Simulation summary

Co-Ni-Cu compound CoNi3Cu3 (space group R3m); r2SCAN (remark: another spin order may be lower); net magnetic moment: 3.86 μB per formula unit
magnesium nickel oxide (Mg3NiO4) (space group Pm-3m); r²SCAN+U+rVV10; net magnetic moment: 0.00 μB per formula unit